{"formula": "ZnAu3Sr2Sb4", "sg": "P-4m2, tetragonal", "xc": "r2SCAN+rVV10", "volume [Å³ per atom]": 25}
{"formula": "CuPt-type In0.5Ga0.5P", "case": "substitutional magnesium on the indium site, Δμ at the growth limit of lowest defect ΔHf", "xc": "r2SCAN with HSE06 band edges", "formation energy with Fermi level at valence band top (charge 0) [eV]": 1.15, "formation energy with Fermi level at valence band top (charge -1) [eV]": 1.19}
{"formula": "NpAl2", "sg": "P6/mmm", "xc": "DFT-PBEsol", "formation energy [eV per atom]": 0.0}
{"formula": "Cu4TiTe4", "sg": "P-43m", "case": "(110) surface", "xc": "r2SCAN+rVV10", "surface energy [J/m²]": 0.6}
{"formula": "Nb2Te3", "sg": "C2/m", "case": "Nb 3d core level, reference: niobium, in space group 229", "xc": "DFT-r2SCAN", "binding energy from the Fermi level [eV]": 203.33, "binding energy shift [eV]": 1.03, "initial state part of the shift [eV]": 1.19, "screening part of the shift [eV]": -0.16}
{"formula": "InRh3Mg2", "sg": "Cmmm, orthorhombic", "xc": "HSE12s", "lowest optical phonon at the zone centre (negative if imaginary) [cm⁻¹]": 93.53}
{"formula": "NiTb3Si2", "sg": "Pnma, orthorhombic", "case": "(100) facet, Si-terminated, with Tb beneath", "xc": "DFT-r2SCAN", "surface energy [J/m²]": 1.3}
{"formula": "SrZn2GaSi", "sg": "I4mm", "case": "+2.4% uniaxial strain along [100], other dimensions held", "xc": "DFT-PBEsol", "lowest optical phonon at the zone centre (negative if imaginary) [cm⁻¹]": 72.17}